DFT results

Fm-3m ScN(100) on Fd-3m Ag2MoO4(110) by r²SCAN+rVV10 -> work of separation per unit area 1.68 J/m², d_min (film–substrate) 2.01 Å, interface dipole potential step ΔV -1.43 eV
rhombohedral Ca2PI(0001) covered by SiO2(101) [P4_12_12] by r²SCAN+rVV10 -> work of separation per unit area 1.48 J/m², d_min (film–substrate) 2.15 Å, interface dipole potential step ΔV 1.89 eV
tetragonal BaAu2O4(101) covered by orthorhombic AuSn4(001) by r²SCAN+rVV10 (remark: this method failed a lab check: work of separation) -> work of separation per unit area 2.46 J/m²
Fm-3m Pt(110) on Cmcm Sr2Ta2O7(010) by r²SCAN+rVV10 (remark: this method failed a lab check: work of separation) -> work of separation per unit area 1.40 J/m²
cubic ZnS(110) covered by hexagonal TiB2(0001) by r²SCAN+rVV10 (remark: this method failed a lab check: work of separation) -> work of separation per unit area 3.08 J/m²
hexagonal CdS(11-20) covered by tetragonal Zr9S2(001) by r²SCAN+rVV10 (remark: this method failed a lab check: work of separation) -> work of separation per unit area 3.09 J/m²
monoclinic CaTiSiO5(100) covered by tetragonal Ba4As2O(110) by r²SCAN+rVV10 -> work of separation per unit area 0.448 J/m², d_min (film–substrate) 2.72 Å
rhombohedral CuFeO2(01-12) covered by monoclinic ZrTe3(001) by r²SCAN+rVV10 (remark: this method failed a lab check: work of separation) -> work of separation per unit area 0.46 J/m²
rhombohedral Cr2O3(01-12) covered by rhombohedral CaMgC2O6(10-11) by r²SCAN+rVV10 -> work of separation per unit area 1.14 J/m², d_min (film–substrate) 2.06 Å, interface dipole potential step ΔV -1.01 eV
tetragonal IrO2(110) covered by tetragonal SrNb4O6(001) by r²SCAN+rVV10 -> work of separation per unit area 2.64 J/m², d_min (film–substrate) 2.36 Å, ΔΦ (film relative to the substrate) -3.72 eV
La2SiO5(100) covered by Tl(0001) by r²SCAN+rVV10 (remark: this method failed a lab check: a work of adhesion's change between two substrates) -> interface separation energy 0.610 J/m², adhesion work (no more than twice the surface energy of the metal) 0.610 J/m², Young's contact angle 72.4 °
orthorhombic Sn2S3(001) covered by W(111) [Im-3m] by r²SCAN+rVV10 (remark: this method failed a lab check: work of separation) -> work of separation per unit area 2.46 J/m²